Simulation summary

[DFT (PBEsol)] SrMg2As2 [P-3m1, no. 164], +3% uniaxial strain along [0001]: min. optical phonon freq. at Γ (imag. as negative) = 103.4 cm-1, mean κ_lat (T = 300 K) = 5.971 W/(m·K), lattice thermal conductivity κ_⊥ (normal to c) at 300 K = 6.102 W/(m·K), κ_L,c(300 K) = 5.708 W/(m·K), average lattice thermal conductivity of the isotopically pure crystal at 300 K = 6.038 W/(m·K)
[DFT (r2SCAN)] AgZnScF6 [P-31c]: formation energy relative to the convex hull = 49 meV atom⁻¹, atomization energy per atom = 4.49 eV/atom, calculated density = 4.30 g/cm3
[r2SCAN+rVV10 and r2SCAN] HgBeTe2 [Cm]: elastic modulus c46 = 6.4 GPa
[r2SCAN with HSE06's shift] amorphous Ge38S47Te15 (remark: a learned potential made the glass): real part of the refractive index at 1550 nm = 2.753
[DFT (r2SCAN)] CuNiGeS4 [Imma, no. 74]: 3d-projected electron count per Cu site in the occupied bands = 9.6, E_F-referenced center of mass of the occupied Cu 3d partial DOS = -2.55 eV, 3d-projected electron count per Ni site in the occupied bands = 8.5, E_F-referenced center of mass of the occupied Ni 3d partial DOS = -2.93 eV, 4s-projected electron count per Ge site in the occupied bands = 1.3, E_F-referenced center of mass of the occupied Ge 4s partial DOS = -9.98 eV
[r2SCAN with HSE06 band edges] NiB deposited on 6H-SiC (0001) (remark: this method failed its lab check): n-type Schottky barrier height = 1.50 eV, p-type Schottky barrier height = 1.40 eV
[HISS] MoRu3Si4 [R3, no. 146]: calculated band gap E_g = 0.0 eV
[r2SCAN+U] Na4NiTeO6 [P-1, no. 2], at 600 K: 50% thermal conductivity accumulation frequency = 76 cm-1, 90% thermal conductivity accumulation frequency = 245 cm-1
[r2SCAN shifted to the HSE06 gap] LaBN2 [R-3c, no. 167]: direct optical absorption onset E_onset at 1 μm⁻¹ = 3.34 eV, calculated optical absorption onset relative to E_g = 0.25 eV, direct optical absorption onset E_onset at 10 μm⁻¹ = 4.10 eV, α_dir(589 nm) = 0.00 per μm, photovoltaic efficiency limit of a 0.5 μm film from direct optical transitions = 1.9 %
[vdW-DF2] CaAu2Al [Pnma, no. 62], (100) surface, 7.5 Å film: vacuum work function = 4.5 eV
[r2SCAN+rVV10] MgPtSe2 [Immm, no. 71]: maximum ρλ over the transport axes = 553 ×10⁻¹⁶ Ω m²
[hybrid DFT (HSE06)] Na14Cd2O9 [P-3], Cd on Na's site, site 6g at 0.04 0.36 0.09: (+/0) donor level above the valence band = 2.79 eV, (+/0) donor level below the conduction band = 0.09 eV
[DFT (r2SCAN)] FePd2Pt5 [I4/mmm, no. 139]: main component V_zz of the EFG tensor at Fe = -1.20 ×10²¹ V/m², η of the EFG at Fe = 0.00, η of the EFG at Pd = 0.00
[DFT (PBEsol)] BaAsO3 [R3m] (remark: without LO-TO splitting): highest optical phonon frequency at Γ = 796 cm-1
[r2SCAN+rVV10 with HSE06 band edges] 2H-SnS2 [P-3m1], interstitial S, in the growth that favours it most (remark: further charges may be stable): defect formation energy E^f for a mid-gap Fermi level = 1.30 eV
[PET-OMat-S (machine-learned potential)] Cu3AsSe4 [P-43m, no. 215]: polycrystalline P-wave velocity = 3.979 km s⁻¹, v_t (polycrystal) = 1.751 km s⁻¹, Debye temperature Θ_D from the average sound velocity = 209.6 K; vs expt.: Cu3AsSe4 (I-42m): longitudinal speed of sound 3.5 km/s (298 K, ultrasound), transverse speed of sound 2.1 km/s (298 K, ultrasound); Cu3AsSe4 (sphalerite, F-43m): Debye temperature 169 K